Task: estimate the r2SCAN+rVV10 with HSE06 band edges result for tetragonal PrOBr(001)/cubic CrN(100) (remark: 4f levels left out).
Answer: valence offset (film less substrate) -3.31 eV and conduction offset (film less substrate) 0.45 eV

Task: estimate the PET-OMAD-S (machine-learned potential) result for intermetallic Sc2PdAg in P4/mmm.
Answer: elastic constant C44 49.21 GPa, Poisson's ratio (Hill average) 0.340, longitudinal speed of sound in a polycrystal 4.569 km/s, transverse speed of sound in a polycrystal 2.249 km/s and elastic Debye temperature 285.1 K

Q: What does r2SCAN give for CoCaOS in P63mc?
A: The shear modulus is 37.3 GPa, the Young's modulus is 96.6 GPa, the Poisson ratio is 0.29, the density is 3.67 g/cm³, the hydrostatic bulk modulus is 76.9 GPa and the universal anisotropy index is 0.13.

Task: estimate the HSE06 result for C16H16N2O3S in P-1.
Answer: computed least direct gap 3.32 eV and computed band gap with spin-orbit coupling 3.32 eV